Compound & Space group & Functional & Remark & Result \\
\hline
melt-quenched amorphous Ge–Sb–Te–Se (13 at.% Ge, 25 at.% Sb, 25 at.% Te and 37 at.% Se) & - & r2SCAN+rVV10 & a learned potential made the glass & harmonic heat capacity (100 K) 0.190 J/(g K); harmonic heat capacity (150 K) 0.217 J/(g K); harmonic heat capacity (200 K) 0.229 J/(g K); harmonic heat capacity (250 K) 0.235 J/(g K); harmonic heat capacity (300 K) 0.238 J/(g K); harmonic heat capacity (400 K) 0.242 J/(g K) \\
V2EuO2F8 & #2 & r2SCAN+rVV10 & - & electrons per atom (filled shells, Eu 5d) 0.7; band centre from the Fermi level (filled shells, Eu 5d) -6.41 eV; electrons per atom (filled shells, Eu 4f) 6.5; band centre from the Fermi level (filled shells, Eu 4f) -0.77 eV; electrons per atom (filled shells, V 3d) 2.8; band centre from the Fermi level (filled shells, V 3d) -5.71 eV \\